At the PET-MAD corrected by r2SCAN, by thermodynamic integration level, tetragonal Nb₂MoSi₂ (No. 127) shows a Tm of 1990 K, a heat of fusion by a potential corrected by DFT of 157.0 kJ/mol and a volume change on melting (DFT-corrected potential) of 4.6 %.
According to PET-MAD corrected by r2SCAN, by thermodynamic integration, pyrochlore Lu₂Ge₂O₇ (No. 227) has a Tm of 1675 K, a heat of fusion by a potential corrected by DFT of 154 kJ/mol and a volume change on melting (DFT-corrected potential) of 17.5 %.